Calculated properties

- Mg$_3$Rh$_2$Ag in Cmmm: DFT-r2SCAN imaginary dielectric function ε$_2$ (interband only) at 0.5 eV 39, imaginary dielectric function ε$_2$ (interband only) at 0.75 eV 46, imaginary dielectric function ε$_2$ (interband only) at 1 eV 39, imaginary dielectric function ε$_2$ (interband only) at 1.25 eV 31, imaginary dielectric function ε$_2$ (interband only) at 1.5 eV 24, imaginary dielectric function ε$_2$ (interband only) at 2 eV 15
- Na$_2$PuCl$_5$ in Cmcm: r2SCAN+rVV10 density of states effective mass for electrons 8.2 mₑ, effective conduction band density of states (300 K) 5.9e+20 per cm³, energy separation to the next conduction band of the same spin 0.00 eV, energy offset to the CBM of the other spin channel 1.62 eV, hole effective mass m$_p$* 42 mₑ, valence band DOS mass 16 mₑ
- Ta3ZrW2C3 in P3m1: DFT-r2SCAN formation energy per atom -0.50 eV per atom
- PtPb$_3$SeTe$_3$ in R3m: GFN1-xTB (tight binding) (remark: doubtful: it relaxed to a cell whose proportions differ from the given one's by over 8%; without LO-TO splitting) highest Γ-point phonon frequency 171 cm⁻¹
- SrPb$_2$Se$_3$ in P-3m1: DFT-PBEsol (remark: without LO-TO splitting) highest Γ-point phonon frequency 163 cm⁻¹
- TiNi$_5$ in Cmmm, (010)-oriented surface, t$_{film}$ = 5.3 Å: DFT-r2SCAN surface energy per unit area 2.35 J/m^2
- amorphous SiBO$_x$N$_y$ (Si:B = 70:30, O:N = 48:52): r2SCAN+rVV10 (remark: a learned potential made the glass) dens. 2.472 g/cc, Young's modulus of elasticity 125 GPa, avg. CN of cations 3.64, average bond distance 1.629 angstrom, formation energy per atom (E$_{form}$) -1.79 eV per atom
- Hf3Zr3IrSb2 in P-62m: DFT-r2SCAN minimum Hf–Ir interatomic distance 2.66 angstrom, minimum Zr–Sb interatomic distance 3.00 angstrom
- TiCoGe in P-62m, pressurized to 2.5 GPa: DFT-r2SCAN magnetic moment per atom 0.17 Bohr magnetons per atom
- ScIn$_3$O$_3$ in P-3: DFT-r2SCAN formation energy per atom -1.98 eV per atom
- Ba$_4$RhSbO$_8$ in Cmmm, Rh on the Sb site: DFT-HSE06 (remark: further charges may be stable) (−/0) thermodynamic transition level above the valence band edge 0.47 eV, (−/0) thermodynamic transition level below the conduction band edge 1.37 eV, (2−/−) thermodynamic transition level above the valence band edge 0.99 eV, (2−/−) thermodynamic transition level below the conduction band edge 0.85 eV
- K$_2$FeS$_2$F in P-3m1: r2SCAN shifted to the HSE06 gap refractive index extrapolated to infinite wavelength 2.42, high-frequency dielectric constant ε$_∞$ 5.87, refractive index at a wavelength of 589 nm 3.91, birefringence in the long-wavelength limit 0.522, birefringence at 589 nm 2.269, lowest photon energy with direct absorption coefficient α$_{dir}$ ≥ 1 μm⁻¹ 2.02 eV
- Ti$_2$Ta$_3$Si$_4$ in P2$_1$/c: DFT-r2SCAN real part of the relative permittivity at 633 nm 0.99, ε$_2$ at 633 nm 19
- CaSiTeO$_6$ in P312: DFT-r2SCAN minimum Si–O interatomic distance 1.80 angstrom, minimum Te–O interatomic distance 1.92 angstrom, minimum Ca–O interatomic distance 2.38 angstrom
- Nb$_2$O$_5$ in C2/c: DFT-r2SCAN formation energy per atom -2.87 eV per atom [experimental value: Nb2O5 (phase not stated): formation enthalpy -1901 kJ/mol (298 K)]
- Cu$_3$SiO$_4$ in I-42m: DFT-r2SCAN principal component of the electric field gradient at the silicon site 0.24 ×10²¹ V/m², quadrupole asymmetry parameter for silicon 0.00, principal component of the electric field gradient at the oxygen site 3.28 ×10²¹ V/m², quadrupole asymmetry parameter for oxygen 0.57, abs(C$_Q$) for O 2.03 MHz, highest NQR transition frequency for O 0.576 MHz